First-principles data

Compound & Method & Result \\
\hline
P63mc CdSe(10-10) on Cmcm Al2TiO5(011) & r2SCAN+rVV10 with HSE06 band edges & VBO (CdSe relative to Al$_2$TiO$_5$) 1.96 eV; CBO (CdSe relative to Al$_2$TiO$_5$) -1.30 eV \\
InSb(100)/RuSi(100) heterojunction, fit 2 & r2SCAN+rVV10 with HSE06 band edges & VBO (InSb relative to RuSi) -0.0940 eV; CBO (InSb relative to RuSi) -0.702 eV \\
CdTe(110)/CaZnF$_4$(101) heterojunction & r2SCAN+rVV10 with HSE06 band edges & VBO (CdTe relative to CaZnF$_4$) 4.85 eV; CBO (CdTe relative to CaZnF$_4$) -1.68 eV \\
La$_2$SiO$_5$(100)/Sr$_2$ZnN$_2$(110) heterojunction & r2SCAN+rVV10 with HSE06 band edges & VBO (La$_2$SiO$_5$ relative to Sr$_2$ZnN$_2$) -2.70 eV; CBO (La$_2$SiO$_5$ relative to Sr$_2$ZnN$_2$) 1.92 eV \\